r²SCAN+rVV10 predicts that CsZnO (cesium zinc oxide) (space group Immm, No. 71) has a mean Bader basin volume (Cs) of 38.5 Å³, a mean Bader basin volume (Zn) of 22.9 Å³ and a mean Bader basin volume (O) of 17.3 Å³.
r²SCAN+rVV10 gives amorphous HfO2–Ta2O5–La2O3 (85.7 mol% HfO2, 11.4 mol% Ta2O5, 2.9 mol% La2O3) (remark: a learned potential made the glass) a harmonic heat capacity (100 K) of 0.118 J/(g K), a harmonic heat capacity (150 K) of 0.174 J/(g K), a harmonic heat capacity (200 K) of 0.218 J/(g K), a harmonic heat capacity (250 K) of 0.251 J/(g K), a harmonic heat capacity (300 K) of 0.276 J/(g K) and a harmonic heat capacity (400 K) of 0.307 J/(g K).
DFT-r2SCAN gives La6Al2C (lanthanum aluminum carbide) (space group Fm-3m, No. 225) a field gradient Vzz (La) of -0.81 ×10²¹ V/m², a field gradient's asymmetry (La) of 0.00, a quadrupole coupling size (La) of 4.04 MHz, a highest NQR line (La) of 0.865 MHz, a field gradient Vzz (Al) of 0.00 ×10²¹ V/m² and a field gradient Vzz (C) of 0.00 ×10²¹ V/m².
DFT-r2SCAN gives Y2OS2 (space group P21/c) a static permittivity of 16.6.
DFT-r2SCAN gives In4AlP4Sb (space group Imm2) (-1.5% biaxial strain in the (001) plane) a volume of 25.8 Å³/atom.
DFT-r2SCAN gives intermetallic Ti6VGa5 (space group P2/m, No. 10) a net moment of 0.00 μB/atom.
DFT-r2SCAN predicts that Mg3RhAu (space group Cmcm) has a calculated band gap of 0.00 eV.
DFT (LDA) gives Cd2Zn2STe3 (space group Cm, No. 8) a calculated band gap of 0.00 eV.
DFT-r2SCAN predicts that RbSrTiNbO6 (space group Cm, No. 8) has a net moment of 0.00 μB/atom.
HSEsol gives 1T-VCl2 a spin moment of V of 2.44 μB.
DFT-r2SCAN gives Mg6AgGa5 (space group Cmmm) a volume of 18.4 Å³/atom.
DFT-r2SCAN predicts that intermetallic MnFeAl2 (space group I4/mmm, No. 139) has a bulk modulus of 119 GPa.